Calculated properties

compound; symmetry; functional; result
PtIrGe4; P4/mmm, no. 123; optB88-vdW; "volume of the conventional unit cell 111.4 Å³; number of formula units Z 1"
AgAuBr3Cl; Cc; SevenNet-0+D3(BJ) (machine-learned potential); "unit cell volume 634.2 Å³; number of atoms in the cell 24"